DFT results

When fluorite-type holmium dihydride is calculated with r²SCAN (remark: 4f moments left out), the net moment is 0.00 μB/atom.
When Mo3S4 (P6_3/m, #176) is calculated with r²SCAN, the net moment is 0.15 μB/atom.
We ran r²SCAN on CaPd3Si2 (Imma) and found that its net moment is 0.00 μB/atom.
We ran r²SCAN+U on Li6CuFe2O10 (C2/m) (remark: the magnetic order is undecided) and found that its net moment is 0.05 μB/atom.